DFT results

When the (110) surface of Y2Sc4Al3C3 (space group C2/c) (ending in Sc over ScC) is calculated with r²SCAN, the E_vac − E_F is 3.0 eV.

When a tungsten-on-bismuth antisite defect (W_Bi) in orthorhombic bismuth tungsten oxide (space group Pca21) (site 4a at 0.02 0.58 0.49) is calculated with HSE, the (3+/2+) level relative to the valence band maximum is 2.57 eV and the (3+/2+) level's depth below the conduction band minimum is 0.79 eV.

We ran isotropic Eliashberg theory in r²SCAN on Zr4RhN2 (space group I4/mmm) (spin-orbit: if heavy) and found that its r2SCAN-based isotropic Migdal–Eliashberg critical temperature corrected for spin-orbit interaction where applicable is 8.7 K.

We ran HSE on interstitial Sb in Sr2MgSb2 (space group Cmc21) and found that its (0/−) level relative to the valence band maximum is 0.61 eV and its (0/−) level's depth below the conduction band minimum is 0.75 eV.